Calculated properties

| formula | space group | theory | remark | total spin moment per formula unit [μB] |
|---|---|---|---|---|
| In3Cd2Co2Sc4 | P2/m | r2SCAN meta-GGA | the magnetic order is undecided | 1.08 |
| Al5Fe2Ge3 | Cmc21 | r2SCAN meta-GGA | - | 0.00 |
| Pt2Eu | P63/mmc | r2SCAN meta-GGA | - | 6.94 |
| BiPu3H3 | Pm-3n | r2SCAN meta-GGA | - | 18.0 |
| cadmium dolomite (MgCdC2O6) | - | r2SCAN meta-GGA | - | 0.00 |
| FeNaRb2Si2 | Ibam | DFT (PBE) | - | 0.00 |
| Zn2AsBr | I-42d | r²SCAN+rVV10 | - | 0.00 |
| VHfO4 | I41md | DFT (PBE) | - | 1.00 |
| TiGe | P-6m2 | r²SCAN+rVV10 | another spin order may be lower | 1.00 |
| Mn4SiB4 | Immm | r2SCAN meta-GGA | the magnetic order is undecided | 4.80 |
| W12In11PdO48 | Cm | r²SCAN+U | the magnetic order is undecided | 11.00 |
| ScLiS2 | P63mc | r²SCAN+rVV10 | - | 0.00 |
| TlScMo2O8 | P-3m1 | r²SCANh | - | 0.00 |
| Ni14Y3Ca | R3m | r2SCAN meta-GGA | - | 3.91 |
| Mn2Cu2N | P4/mmm | DFT-LDA | another spin order may be lower | 5.63 |
| Mn2OI2 | I4/mmm | r²SCAN+U+rVV10 | - | 0.00 |
| MnUBa2S2O4 | I4/mmm | optB88-vdW+U | another spin order may be lower | 5.0 |
| LiSrGaAl2N4 | P42/m | r²SCAN+rVV10 | - | 0.00 |
| GaTi3O8 | C2/m | r²SCAN+U | the magnetic order is undecided | 0.62 |
| NiSr3O4 | R-3c | DFT (PBEsol) | other calculations of this phase find no net moment | 2.0 |
| CoSO4 | I-4 | r²SCAN+U | - | 0.00 |
| AlNb2Sb3 | P-4m2 | r2SCAN meta-GGA | - | 0.00 |
| BiLa3O4F4 | P-43m | r2SCAN meta-GGA | - | 0.00 |
| Pd2Li2H | P4/mmm | r2SCAN meta-GGA | - | 0.00 |
| Pt2NbTi | Cmmm | r2SCAN meta-GGA | - | 0.00 |
| lead nickel vanadate | I41cd | r²SCAN+U | - | 0.00 |
| Ga3Sc4Ge | Pmm2 | r2SCAN meta-GGA | - | 0.45 |
| L12 LuPt3 | Pm-3m | DFT (PBE) | - | 0.00 |
| Nd4TlTe3 | I4/mmm | r²SCAN+rVV10 | 4f moments left out | 0.00 |
| MgRbSb | P63/mmc | r2SCAN meta-GGA | - | 0.00 |
| Cd(OH)2·H2O | Cm | r²SCAN+D4 | - | 0.00 |
| V3TiS4Se4 | P-6m2 | PBE+D3(BJ) | another spin order may be lower | 2.52 |